{"compound": "K5Cu3O4", "space_group": "Cmc21", "method": "r2SCAN+U", "total magnetic moment [μB/formula unit]": 0.00}
{"compound": "NaSrB12", "space_group": "Fm-3m", "method": "r²SCAN", "magnetic moment [μB per formula unit]": 0.00}
{"compound": "YZrCu2Al", "space_group": "P4_2/mnm", "method": "r²SCAN", "net magnetic moment [μB per formula unit]": 0.00}
{"compound": "ScWMn2", "space_group": "Fm-3m", "method": "PBEsol", "total spin moment [μB/formula unit]": 0.62}